Simulation summary

We ran EAM (force field) on tetragonal AlNi (P4/mmm, no. 123) and found that its unit cell volume is 22.71 Å³ and its number of atoms in the cell is 2.
When hexagonal WS<sub>2</sub> (P6<sub>3</sub>/mmc, no. 194) is calculated with PET-OMat-S+D3(BJ) (machine-learned potential), the unit cell volume is 105.8 Å³, the number of atoms in the cell is 6 and the volume per atom is 17.63 Å³.
We ran r2SCAN+rVV10 on monoclinic Pb<sub>4</sub>ZrTiO<sub>12</sub> (P2<sub>1</sub>/c, no. 14) and found that its unit cell volume is 470.2 Å³ and its number of formula units Z is 2.
We ran r2SCAN+rVV10 on trigonal Li<sub>2</sub>PaBr<sub>6</sub> (P-31c, no. 163) and found that its unit cell volume is 516.4 Å³ and its number of atoms in the cell is 18.
We ran EAM (force field) on Mg3Cu5 (C222) and found that its unit cell volume is 256.6 Å³, its number of atoms in the cell is 16 and its volume per atom is 16.03 Å³.
When tetragonal Sc<sub>2</sub>NiPtSb<sub>2</sub> (P-4m2, no. 115) is calculated with WC, the unit cell volume is 119.4 Å³ and the number of atoms in the cell is 6.
We ran PET-OMat-S (machine-learned potential) on trigonal CoAgAl (P3m1, no. 156) and found that its unit cell volume (6 atoms) is 88.86 Å³.
When La2MnCrO6 (C2/m) is calculated with r2SCAN+U, the unit cell volume is 240.2 Å³ and the number of atoms in the cell is 20.
When monoclinic NaZnBi<sub>6</sub> (P2<sub>1</sub>/m, no. 11) is calculated with r²SCAN, the unit cell volume (16 atoms) is 509.6 Å³.
We ran SevenNet-0+D3(BJ) (machine-learned potential) on triclinic SeIBr (P1, no. 1) (remark: doubtful: it relaxed to a cell whose proportions differ from the given one's by over 8%) and found that its unit cell volume is 204.2 Å³ and its number of formula units Z is 2.
When monoclinic RbReN<sub>2</sub>F<sub>2</sub> (C2/c, no. 15) is calculated with PET-MAD-S 1.6 (machine-learned potential), the unit cell volume is 417.2 Å³ and the number of atoms in the cell is 24.
When tetragonal Pt<sub>5</sub>InP (P4/mmm, no. 123) is calculated with GGA-PBEsol, the unit cell volume (Z = 1) is 108.9 Å³ and the volume per atom is 15.56 Å³.
When trigonal NbTaS<sub>3</sub>Te (P3m1, no. 156) is calculated with r2SCAN+D3(BJ), the unit cell volume is 127.1 Å³ and the number of formula units Z is 1.
When trigonal Sc<sub>4</sub>AlBN<sub>6</sub> (P3m1, no. 156) is calculated with GGA-PBEsol, the unit cell volume (12 atoms) is 147.2 Å³.
When GdGa2AlO6 (Cm) is calculated with MACE-MPA-0+D3(BJ) (machine-learned potential), the unit cell volume (20 atoms) is 246.3 Å³.
We ran optB88-vdW on CaLaPt2Si4 (Amm2) and found that its unit cell volume is 312.1 Å³ and its number of atoms in the cell is 16.